r2SCAN gives monoclinic Y2Zr2O7 (space group C2/m) a cell volume V (22 atoms) of 359.3 Å³.

r2SCAN+rVV10 gives Al2CS (space group I-42d) a cell volume V (Z = 4) of 242.4 Å³ and a volume per atom of 15.15 Å³.

PBEsol predicts that Ni3Sn (space group P63/mmc) has a cell volume V (Z = 2) of 99.28 Å³.

PET-OMAD-S (machine-learned potential) gives Na2CsNbO4 (space group I-42m) a cell volume V of 283.1 Å³, a number of atoms in the cell of 16 and a volume per atom of 17.69 Å³.